Calculated properties

## Mg4ZrPt15 (P4/mmm)
r2SCAN meta-GGA results
product of resistivity and electron mean free path along the least favourable axis: 17.1 ×10⁻¹⁶ Ω m²

## Ge6Tc7U4 (Im-3m, No. 229)
r2SCAN meta-GGA results
minimum Tc–Ge interatomic distance: 2.58 angstrom
minimum U–Tc interatomic distance: 2.94 angstrom

## Bi3InS6 (P2_1/m, No. 11)
r²SCAN+rVV10 results
conduction-band effective mass: 0.51 m_0

## SrPdIn4 (P21/m), La substituting for Sr, 1 in 4
HSE06 hybrid DFT results
N(E) within ~0.4 eV of E_F: 0.321 states/eV per atom

## MgSO4 (magnesium sulphate) (Cmcm, No. 63), (1 1 2)-oriented surface, O termination above O and O, from the bulk band edges
HSE06 hybrid DFT results
E_vac − E_CBM: 1.70 eV

## rock-salt MgS (Fm-3m), Zn on Mg's site
r²SCAN with HSE06 band edges results
unpaired-spin count for q = +1: 1
unpaired-spin count for q = 0: 0.00

## Nb2O4V (Pnnm, No. 58), double counting: following, bands: r2scan, kelvin: 600, wavelength: 633
r²SCAN+DMFT at 600 K with no U on the anions results
calculated paramagnetic bandgap E_g in the dynamical mean-field theory optics calculation: 1.5 eV
DMFT reflectance at 633 nm: 31 %
DMFT absorption coefficient at 633 nm: 12.2 per μm
E(α = 5 μm⁻¹) in DMFT (insulator): 1.7 eV
solar-weighted absorptance of the 200-nm-thick insulator film from dynamical mean-field theory: 53 %

## CsOH (cesium hydroxide) (Cmc2_1, No. 36)
HSE06 hybrid DFT results
formation energy per atom: -1.29 eV/atom
experiment: CsOH (Cmcm): formation enthalpy = -406.7 kJ/mol (298 K)

## BiISr2 (R-3m, No. 166)
WC results
average volume per atom: 39.4 A^3/atom

## Bi2Te3 (R3m)
HSE06 with spin–orbit coupling results
intrinsic Seebeck coefficient at 300 K with DOS scattering: -408 μV/K
intrinsic Seebeck coefficient at 600 K with DOS scattering: -252 μV/K
intrinsic Seebeck coefficient at 900 K with DOS scattering: -192 μV/K

## In4MnSe8Sn (R3m, No. 160)
r²SCAN+rVV10 results
electric field gradient V_zz at Mn: 0.25 ×10²¹ V/m²
asymmetry parameter η of the Mn EFG tensor: 0.00
Mn NQCC (absolute value): 1.96 MHz
position of the highest-frequency peak in the manganese NQR spectrum: 0.587 MHz
electric field gradient V_zz at Sn: -1.29 ×10²¹ V/m²
asymmetry parameter η of the Sn EFG tensor: 0.00

## GeMoO4 (I4_1md, No. 109), temperature: 300
Boltzmann equation in PET-OMat, on a structure that the potential relaxed and DFT didn't results
remark: without scattering by spins
Tr(κ_L)/3 at 300 K (BTE, ML interatomic potential): 17.58 W m-1 K-1
lattice thermal conductivity along the most conductive direction at 300 K from the Boltzmann transport equation with a machine-learned potential: 25.46 W m-1 K-1
κ_L along the lowest-κ direction at 300 K (MLIP, BTE): 13.64 W m-1 K-1
anisotropy factor κ_lat(max)/κ_lat(min) at T = 300 K from the BTE with MLIP force constants: 1.87
mean lattice contribution to the thermal conductivity at 300 K with all elements monoisotopic (Boltzmann equation, machine-learnt potential): 18.11 W m-1 K-1
a-axis lattice thermal conductivity at 300 K (BTE, machine-learned potential): 13.64 W m-1 K-1

## Ba(SCN)Cl·H2O (Pnma, No. 62)
r²SCAN+rVV10 results
⟨q_Bader⟩(Ba): 1.64 e
⟨q_Bader⟩(C): 0.56 e
⟨q_Bader⟩(O): -1.23 e
⟨q_Bader⟩(N): -1.44 e
⟨q_Bader⟩(H): 0.60 e
⟨q_Bader⟩(S): 0.09 e

## ML HfSe2 contacted by TiN (110)
r²SCAN+rVV10 results
unrelaxed work of separation W_sep: 1.364 J m-2
height of the monolayer above the substrate surface: 2.554 angstrom
work function Φ of the contact: 3.080 eV
vacuum level with the sheet relative to that without it: 1.689 eV

## MnO(OH) (manganese(III) oxyhydroxide) (Cc, No. 9)
r²SCAN+U results
spin polarisation of the current along its most favourable direction: 0.00 %
maximal altermagnetic spin-splitting energy: 0.00 eV
mean altermagnetic band splitting: 0.000 eV
energy of the lowest non-altermagnetic order relative to the lowest altermagnetic order: -18.1 meV per magnetic atom

## Zn0.5Fe0.5Cr2O4 (Fd-3m, No. 227), random solid solution
r²SCAN+U results
ΔE_mix: 2.3 meV atom⁻¹
regular solution parameter Ω: 0.063 eV per shared site
theoretical density: 5.19 g/cm³
volume in excess of the Vegard's law prediction: 0.0 %

## Gd2H2IBr3 (P3m1)
r²SCAN+rVV10 results
average volume per atom: 23.7 A^3/atom

## ordered Sn2.5Ge0.5Sb2 (I4/mmm, No. 139)
r²SCAN+rVV10 results
density of electronic states at ε_F: 0.44 per eV per atom

## CsMgSe3U (P2_1/m, No. 11)
r²SCAN+rVV10 results
ΔE_hull: 53 meV atom⁻¹
atomization energy per atom: 4.32 eV/atom
theoretical density: 5.16 g/cm³
DFT+SOC formation energy: -1.512 eV/atom

## AuNi5 (P4/mmm, No. 123)
PBEsol+DMFT results
largest screened d-shell local moment in the paramagnetic phase: 0.378 μB
largest instantaneous d-shell magnetic moment: 1.041 μB
quasiparticle mass enhancement factor m*/m_b: 2.525

## GaLiS4Zn2 (I-42m, No. 121), pressure: 15 GPa
HSE06 hybrid DFT results
average volume per atom: 16.8 A^3/atom

## ScAlO3 (R-3), electrons
r²SCAN with spin–orbit coupling results
Seebeck coefficient S at T = 900 K and doping concentration 1e+18 cm⁻³: -882 μV/K
Seebeck coefficient S at T = 900 K and doping concentration 1e+19 cm⁻³: -683 μV/K
Seebeck coefficient S at T = 900 K and doping concentration 1e+20 cm⁻³: -485 μV/K
Seebeck coefficient S at T = 900 K and doping concentration 1e+21 cm⁻³: -287 μV/K

## H7Li3Ru (P4_2/mnm, No. 136)
r2SCAN meta-GGA results
ΔE_hull: 0.0 meV atom⁻¹
atomization energy per atom: 2.87 eV/atom
theoretical density: 2.47 g/cm³

## langasite-type Ge2La3O14SbZn3
r2SCAN meta-GGA results
calculated E_g: 3.55 eV

## ILi2O6Sc (R3, No. 146), vacant Li site, at (0, 0, 0.49), Wyckoff 3a
HSE06 hybrid DFT results
remark: further charges may be stable
(1+/0) charge transition level above the VBM: 0.44 eV
(1+/0) charge transition level below the CBM: 4.22 eV
(0/1−) charge transition level above the VBM: 0.76 eV
(0/1−) charge transition level below the CBM: 3.91 eV

## 1T-niobium ditelluride, -2.4% strain along the [11-20] axis, no transverse cell relaxation
HISS results
calculated E_g: 0.00 eV
experiment: unstrained NbTe2 (phase not stated): band gap = 0 eV (metallic, no gap)

## VNi2/GaN (10-10) Schottky junction
r2SCAN meta-GGA results
interfacial energy: 1.76 J m-2

## CaNi4Cu (F-43m)
r2SCAN meta-GGA results
L* (CIELAB colour): 82
CIE a*: -2
b*: 0.00
chroma C*: 2

## Ag2Rb2Te4V (C222, No. 21)
r²SCAN+rVV10 results
Drude plasma frequency: 0.92 eV
rms electron group velocity at E_F: 2.03 ×10⁵ m/s
ρλ: 122 ×10⁻¹⁶ Ω m²
minimum plasma frequency: 0.51 eV
maximum plasma frequency: 1.15 eV
resistivity–mean free path product along the best axis: 78.7 ×10⁻¹⁶ Ω m²

## Cu2GeSTe3Zn (Cm, No. 8)
r²SCAN+rVV10 results
D(E_F) with spin-orbit interaction: 0.014 per eV per atom

## Y2S3 (yttrium sesquisulfide) (Pnma, No. 62), vacant S site, 4c position, (x, y, z) = (0.27, 0.25, 0.19), growth chemical potentials minimizing the defect's E_form
r²SCAN with HSE06 band edges results
remark: further charges may be stable
defect formation energy at the valence band maximum (q = +2): -2.54 eV
defect formation energy at the valence band maximum (q = +1): -1.18 eV
defect formation energy at the valence band maximum (q = 0): 0.25 eV

## LaNi2Ga (R-3m)
r2SCAN meta-GGA results
Drude plasma frequency: 4.80 eV
rms electron group velocity at E_F: 4.82 ×10⁵ m/s
ρλ: 11.2 ×10⁻¹⁶ Ω m²
minimum plasma frequency: 3.73 eV
maximum plasma frequency: 5.25 eV
resistivity–mean free path product along the best axis: 9.75 ×10⁻¹⁶ Ω m²